Within r²SCAN + spin-orbit coupling, PbY2O4 (Fd-3m) is found to have a SOC-induced valence-band spin splitting of 0.00 meV, a valence-band spin-splitting coefficient α of 0.00 eV Å, a spin-orbit-induced spin splitting in the conduction band of 0.00 meV and a SOC-induced spin-splitting parameter α (conduction band) of 0.00 eV Å.